DFT results

According to DFT (r2SCAN), La₄Hf₃O₁₂ (P-1) has a cohesive energy with SOC of 7.29 eV atom⁻¹.
At the DFT (r2SCAN) level, CaWN₃ (C2/m) shows a cohesive energy with SOC of 5.60 eV atom⁻¹.
At the DFT (r2SCAN) level, NaPtF₆ (P312) shows a cohesive energy with SOC of 3.35 eV atom⁻¹.
At the r2SCAN+rVV10 level, K₂Ta₃Cl₉ (C2/m) shows a cohesive energy with SOC of 4.45 eV atom⁻¹.